Simulation summary

Within DFT-LDA, K2ScBiTe4 (space group P2/m) is found to have a unit cell volume (8 atoms) of 261.4 Å³. Cs2Be17NiHf18SnTe17 (space group C2, No. 5) was studied in r2SCAN+rVV10, where its unit cell volume (112 atoms) equals 2808 Å³ and its volume per atom equals 25.07 Å³. Li2MgZnN2 (space group R3m, No. 160) was studied in PET-OMat-S (machine-learned potential), where its unit cell volume (hexagonal axes) equals 183.6 Å³ and its number of formula units Z equals 3. CoNi3Al4 (space group R-3m, No. 166) was studied in DFT (PBE), where its unit cell volume (hexagonal axes) equals 289.4 Å³ and its number of formula units Z equals 3. Within r2SCAN-L, BaCrSe3 (space group Pm-3m) (remark: not the ground state) is found to have a unit cell volume (Z = 1) of 125.9 Å³. Within r2SCAN+rVV10, Y2NCl3 (space group Ibam, No. 72) is found to have a unit cell volume (Z = 4) of 511.7 Å³. Zr4CrN5 (space group I4/m, No. 87) was studied in DFT (PBEsol), where its unit cell volume equals 226.2 Å³, its number of atoms in the cell equals 20 and its volume per atom equals 11.31 Å³. CdLaZnIn2 (space group I-4m2, No. 119) was studied in DFT (PBEsol), where its unit cell volume (Z = 2) equals 239.2 Å³. Mg2Ni4C (space group I4/mmm) was studied in r2SCAN meta-GGA, where its unit cell volume (Z = 2) equals 182.4 Å³. Within r2SCAN+rVV10, Na6ZnSe4 (space group P6_3mc, No. 186) is found to have a unit cell volume (22 atoms) of 524.7 Å³. SnGe (space group Imm2, No. 44) was studied in optB88-vdW, where its unit cell volume equals 368.5 Å³, its number of atoms in the cell equals 12 and its volume per atom equals 30.71 Å³. Ni5Pt4 (space group I4/mmm, No. 139) was studied in PET-OMat-S (machine-learned potential), where its unit cell volume (Z = 2) equals 235.2 Å³.